Mg₂TeSe [R3m, No. 160], interstitial K atom by r2SCAN+rVV10 → relaxation volume Ω_rel of an interstitial potassium atom 39.4 Å³, Δμ_tot of the cell upon incorporation of a single K atom 0.00 μ_B